DFT results

Calculations on NdSbTe [P4/nmm] with r2SCAN+rVV10 yield an area-weighted mean surface energy from the Wulff construction of 0.65 J m-2, a relative area of the most exposed facet family in the Wulff construction of 50 %, a flatness of the equilibrium crystal shape of 1.43, a crystal elongation from the Wulff construction of 1, a sphericity of the Wulff shape of 0.89 and an energy of formation of a 5 nm nanocrystal of -1.243 eV atom⁻¹.

Calculations on KCa11Sb6 [P4/nmm, #129] with r2SCAN+rVV10 yield an area-weighted mean surface energy from the Wulff construction of 0.43 J m-2, a relative area of the most exposed facet family in the Wulff construction of 56 %, a flatness of the equilibrium crystal shape of 2.66, a crystal elongation from the Wulff construction of 1, a sphericity of the Wulff shape of 0.78 and an energy of formation of a 5 nm nanocrystal of -0.890 eV atom⁻¹.

Calculations on GaZr2O4(AsO4) [I-4, #82] with r²SCAN yield an area-weighted mean surface energy from the Wulff construction of 1.26 J m-2, a relative area of the most exposed facet family in the Wulff construction of 68 %, a flatness of the equilibrium crystal shape of 1, a crystal elongation from the Wulff construction of 1.03, a sphericity of the Wulff shape of 0.93 and an energy of formation of a 5 nm nanocrystal of -2.593 eV atom⁻¹.